Simulation summary

compound	space group	case	theory	remark	result
Sr8PdBi5	No. 82	-	r²SCAN+rVV10	-	resistivity times mean free path along worst axis 75.4 ×10⁻¹⁶ Ω m²
GeSe2	No. 72	-	r²SCAN+D4	-	volume 30 Å³/atom
Cu2ZrS3	C2/m	-	DFT (r2SCAN)	-	elastic constant (C46) 1.5 GPa
Rb2CdGeI6	No. 148	-	r²SCAN+rVV10	-	nearest neighbours (Ge–I) 2.97 Å; nearest neighbours (Cd–I) 2.98 Å; nearest neighbours (Rb–I) 3.63 Å
alpha-Al2O3	-	complex of a native O interstitial and a Si-on-Al substitution	hybrid DFT (HSE06)	shallow levels aren't counted	highest stable charge 2 e; lowest stable charge -3 e
Hf2Co	Fd-3m	-	DFT (r2SCAN)	-	states at the Fermi level per eV per atom of its element (Hf 5d) 0.64; states at the Fermi level per eV per atom of its element (Co 3d) 0.66
YAu3Zn9	No. 12	-	DFT (r2SCAN)	-	electrons per atom (filled shells, Y 4d) 2.7; band centre from the Fermi level (filled shells, Y 4d) -2.13 eV; electrons per atom (filled shells, Au 5d) 9.7; band centre from the Fermi level (filled shells, Au 5d) -5.35 eV; electrons per atom (filled shells, Zn 3d) 10; band centre from the Fermi level (filled shells, Zn 3d) -7.62 eV
NpRhIr2B2	No. 65	-	DFT (r2SCAN)	-	states at the Fermi level per eV per atom of its element (Np 6d) 0.20; states at the Fermi level per eV per atom of its element (Np 5f) 0.50; states at the Fermi level per eV per atom of its element (Rh 4d) 0.35; states at the Fermi level per eV per atom of its element (Ir 5d) 0.44; states at the Fermi level per eV per atom of its element (B 2p) 0.16
FeNi5Pd2	No. 139	-	DFT (r2SCAN)	-	plasma frequency 5.70 eV; rms Fermi velocity 4.90 ×10⁵ m/s; resistivity times mean free path 9.34 ×10⁻¹⁶ Ω m²; lowest plasma frequency 5.16 eV; highest plasma frequency 5.95 eV; resistivity times mean free path along best axis 8.14 ×10⁻¹⁶ Ω m²
Ba4N2ClI	No. 166	-	DFT (PBEsol)	-	formation energy -1.3 eV/atom
TiMoN2	No. 123	-	DFT (r2SCAN)	-	reflectance (450 nm) 65 %; reflectance (550 nm) 76 %; reflectance (633 nm) 77 %; reflectance (650 nm) 78 %
LaLu2Si6N11	P4bm	-	DFT (r2SCAN)	-	density 5.54 g/cm³; energy above competing phases 49 meV/atom; cohesive energy 6.14 eV/atom
Zr9W4Ni	No. 194	-	DFT (r2SCAN)	-	field gradient Vzz (Ni) 6.91 ×10²¹ V/m²; field gradient's asymmetry (Ni) 0.00; quadrupole coupling size (Ni) 27.1 MHz; highest NQR line (Ni) 13.5 MHz
La2HfIr4Si3	P-4m2	-	DFT (r2SCAN)	-	mean Bader basin volume (La) 19.8 Å³; mean Bader basin volume (Hf) 13.7 Å³; mean Bader basin volume (Ir) 23.2 Å³; mean Bader basin volume (Si) 13.1 Å³
3R-CuGaO2	-	positive charge carriers (holes)	r²SCAN + spin-orbit coupling	The undoped crystal's own electrons and holes change the coefficient by 10 μV/K or more up to 10¹⁸ per cm³ at 900 K, and the second set's often at heavier doping and lower temperature too. Those values hang on the gap, and on giving electrons and holes the same relaxation time. r2SCAN usually makes a gap too narrow. HSE06 gives these bands a gap of 2.43 eV	Seebeck coefficient at 900 K (doping 1e+18 per cm³) 795 μV/K; Seebeck coefficient at 900 K (doping 1e+19 per cm³) 678 μV/K; Seebeck coefficient at 900 K (doping 1e+20 per cm³) 481 μV/K; Seebeck coefficient at 900 K (doping 1e+21 per cm³) 281 μV/K
C10H8CoN8O2	No. 2	-	r²SCAN+rVV10	-	electrons per atom (filled shells, Co 3d) 7.2; band centre from the valence band top (filled shells, Co 3d) -2.04 eV; electrons per atom (filled shells, C 2p) 2.4; band centre from the valence band top (filled shells, C 2p) -5.75 eV; electrons per atom (filled shells, O 2p) 4.6; band centre from the valence band top (filled shells, O 2p) -4.13 eV